Calculated properties

ordered Mg₀.₂₅Zn₀.₇₅O (Pm-3m) by PET-OMAD-S (machine-learned potential) => mean linear thermal expansion coefficient at 300 K 16.47 10⁻⁶/K, mean Grüneisen parameter at 300 K 2.392, heat capacity at constant pressure at 300 K 43.32 J/(mol K), entropy at 298.15 K 42.70 J/(mol K)
MgPd₆BBi (P4₂/mmc) by a learned potential, quasi-harmonic to first order, at constant pressure, on a structure that the potential relaxed and DFT didn't => heat capacity at constant pressure at 300 K by a learned potential 212.4 J/(mol K)
sinoite (Si₂N₂O), at 12 GPa by PET-OMAD-S (machine-learned potential) => lowest optical phonon at the zone centre (negative if imaginary) 215.0 cm⁻¹, mean linear thermal expansion coefficient at 300 K 2.941 10⁻⁶/K, mean Grüneisen parameter at 300 K 0.467, heat capacity at constant pressure at 300 K 67.00 J/(mol K), entropy at 298.15 K 50.80 J/(mol K) [experiment: Si2N2O (Cmc21) at ambient pressure: linear thermal expansion coefficient 4.3 10⁻⁶/K (ceramic, 298 to 1273 K); Si2N2O (sinoite, Cmc21) at ambient pressure: standard entropy 45.35 J/(mol K) (298.15 K)]
CsBiSe₂ (R-3m) by PET-OMAD-S (machine-learned potential) => entropy at 298.15 K 200.36 J/(mol K)
ordered AlP₀.₅As₀.₅ (P3m1) by PET-OMAD-S (machine-learned potential) => lowest optical phonon at the zone centre (negative if imaginary) 77.95 cm⁻¹, mean linear thermal expansion coefficient at 300 K 4.255 10⁻⁶/K, thermal expansion coefficient across the c axis at 300 K 4.916 10⁻⁶/K, thermal expansion coefficient along the c axis at 300 K 2.934 10⁻⁶/K, mean Grüneisen parameter at 300 K 0.576, heat capacity at constant pressure at 300 K 43.06 J/(mol K)
KCu₄Se₄ (I4/m), element: K by a learned potential, harmonic, on a structure that the potential relaxed and DFT didn't => ratio of the lowest phonon gap's upper edge to its lower (1 if there is no gap) by a learned potential 1.12, zero-point energy by a learned potential 24.5 meV per atom, vibrational entropy at 298 K by a learned potential 370.8 J/(mol K), mean frequency of K's vibrations by a learned potential 101 cm⁻¹, root-mean-square displacement of K along one axis at 298 K by a learned potential 0.162 Å
PuCo₆Ni₆B₆ (R-3m) by PBEsol, quasi-harmonic to first order, at constant pressure, with the electrons' part, if any => heat capacity at constant pressure at 300 K by PBEsol 405 J/(mol K)
LiLaB₂O₅ (C222₁) by PBEsol, quasi-harmonic to first order, at constant pressure => heat capacity at constant pressure at 300 K by PBEsol 144.9 J/(mol K)
Zr3Nb2Si3C (P63/mcm) by PBEsol, harmonic, at constant volume => harmonic heat capacity at 298 K by PBEsol 191.7 J/(mol K)
tetragonal PbTiO3 (P4mm), at 20 GPa by GGA-PBEsol => lowest optical phonon at the zone centre (negative if imaginary) 11.70 cm⁻¹, mean linear thermal expansion coefficient at 300 K 3.380 10⁻⁶/K, mean Grüneisen parameter at 300 K 0.886, heat capacity at constant pressure at 300 K 99.10 J/(mol K), entropy at 298.15 K 118.90 J/(mol K) [experiment: PbTiO3 (distorted CaTiO3 type, P4mm) at ambient pressure: standard entropy 26.75 cal/(mol K) (298 K); PbTiO3 (macedonite, P4mm) at ambient pressure: heat capacity 104.4 J/(mol K) (298.15 K); PbTiO3 (perovskite, P4mm) at ambient pressure: linear thermal expansion coefficient -6 10⁻⁶/K (ceramic)]
1T-PdTe₂, at 0.5 GPa by GGA-PBEsol => lowest optical phonon at the zone centre (negative if imaginary) 81.69 cm⁻¹, mean linear thermal expansion coefficient at 300 K 12.10 10⁻⁶/K, mean Grüneisen parameter at 300 K 1.502, heat capacity at constant pressure at 300 K 74.73 J/(mol K), entropy at 298.15 K 124.26 J/(mol K) [experiment: PdTe2 (Cd(OH)2 (C6) type, P-3m1) at ambient pressure: linear thermal expansion coefficient 30 10⁻⁶/K (along c, 293 to 557 K, high-temperature X-ray diffraction); PdTe2 (CdI2 type, P-3m1) at ambient pressure: standard entropy 30.25 cal/(mol K) (298.15 K, heat capacity calorimetry); PdTe2 (merenskyite, P-3m1) at ambient pressure: heat capacity 76.6 J/(mol K) (298.15 K)]
antifluorite Rb₂O (Fm-3m) by GGA-PBEsol => lowest optical phonon at the zone centre (negative if imaginary) 106.4 cm⁻¹, mean linear thermal expansion coefficient at 300 K 38.89 10⁻⁶/K, mean Grüneisen parameter at 300 K 1.977, heat capacity at constant pressure at 300 K 77.19 J/(mol K), entropy at 298.15 K 128.25 J/(mol K) [experiment: heat capacity 74 J/(mol K) (298.15 K)]
Mg₂Zn₃Si₄As₉ (C2) by PBEsol, quasi-harmonic to first order, at constant pressure, with the electrons' part, if any => heat capacity at constant pressure at 300 K by PBEsol 412 J/(mol K)
DyPd2Pb (Fm-3m) by PBEsol, harmonic, at constant volume => harmonic heat capacity at 298 K by PBEsol 98.0 J/(mol K)
SrZn₅ (P6/mmm) by PET-OMAD-S (machine-learned potential) => lowest optical phonon at the zone centre (negative if imaginary) 91.51 cm⁻¹, mean linear thermal expansion coefficient at 300 K 22.78 10⁻⁶/K, thermal expansion coefficient across the c axis at 300 K 26.24 10⁻⁶/K, thermal expansion coefficient along the c axis at 300 K 15.85 10⁻⁶/K, mean Grüneisen parameter at 300 K 1.890, heat capacity at constant pressure at 300 K 150.60 J/(mol K)
RbLuS₂ (R-3m) by GGA-PBEsol => entropy at 298.15 K 143.16 J/(mol K)
BaZnBr4 (P-421c) by PBEsol, quasi-harmonic to first order, at constant pressure => heat capacity at constant pressure at 300 K by PBEsol 149.4 J/(mol K)
ordered Cd₀.₇₅Zn₀.₂₅Se (I-42m) by r2SCAN+rVV10, harmonic => ratio of the lowest phonon gap's upper edge to its lower (1 if there is no gap) by r2SCAN 1.09, zero-point energy by r2SCAN 24.4 meV per atom, vibrational entropy at 298 K by r2SCAN 82.4 J/(mol K)
Sc₂Se₃ (R-3) by a learned potential, harmonic, at constant volume, on a structure that the potential relaxed and DFT didn't => harmonic heat capacity at 298 K by a learned potential 117.0 J/(mol K)
AgTaS3 (Cmcm) by r2SCAN, harmonic => vibrational entropy at 298 K by r2SCAN 155.0 J/(mol K), lowest phonon among the waves that double the cell (negative if imaginary) by r2SCAN 22 cm⁻¹, highest phonon at Γ without the LO shift by r2SCAN 388 cm⁻¹, mean phonon frequency by r2SCAN 215 cm⁻¹, zero-point energy by r2SCAN 40.0 meV per atom, most imaginary phonon (negative, or 0 if there is none) by r2SCAN 0 cm⁻¹
CaMg₂As₂ (P-3m1) by GGA-PBEsol => lowest optical phonon at the zone centre (negative if imaginary) 110.6 cm⁻¹, mean linear thermal expansion coefficient at 300 K 13.74 10⁻⁶/K, thermal expansion coefficient across the c axis at 300 K 11.71 10⁻⁶/K, thermal expansion coefficient along the c axis at 300 K 17.79 10⁻⁶/K, mean Grüneisen parameter at 300 K 1.301, heat capacity at constant pressure at 300 K 117.80 J/(mol K)
CoAl₃O₆ (R3) by PBEsol, harmonic => ratio of the lowest phonon gap's upper edge to its lower (1 if there is no gap) by PBEsol 1, zero-point energy by PBEsol 89.0 meV per atom, vibrational entropy at 298 K by PBEsol 110 J/(mol K), harmonic heat capacity at 298 K by PBEsol 162 J/(mol K)
K3PdC2 (P-31m) by PBEsol, harmonic => ratio of the lowest phonon gap's upper edge to its lower (1 if there is no gap) by PBEsol 1.25, zero-point energy by PBEsol 49.4 meV per atom, vibrational entropy at 298 K by PBEsol 219.0 J/(mol K)
PI₃ (P2₁3) by r2SCAN+rVV10, harmonic, at constant volume => harmonic heat capacity at 298 K by r2SCAN 95.2 J/(mol K)